First-principles data

Compound	Symmetry	Functional	Minimum C–C interatomic distance [Å]	C–Cl nearest-neighbor distance [Å]
C12H11ClN4O4	P-1, triclinic	r2SCAN+rVV10	1.38	1.73